Calculated properties

crystal, space group, method, remark, result
Gd3FeAlS7, P63, r2SCAN and HSE06, signs depend on the cell's orientation, piezoelectric strain tensor component d14 -0.5 pC/N; piezoelectric strain tensor component d15 3.0 pC/N; piezoelectric strain tensor component d31 4.5 pC/N; piezoelectric strain tensor component d33 -14.4 pC/N
Ga2PSb, P3m1, mBEEF, -, calculated band gap 0.00 eV
"Co–Fe–Mo–B metallic glass (32 at.% Co, 27 at.% Fe, 11 at.% Mo and 30 at.% B)", -, r2SCAN, a learned potential made the glass, gravimetric density 7.945 g/cm3; average atomic coordination 11.913; mean bond distance 2.425 angstrom; ΔE_form -0.004 eV/atom
CsLaTl2I6, R3, revM06, doubtful: it relaxed to a cell whose proportions differ from the given one's by over 8%, calculated minimum direct band gap 5.658 eV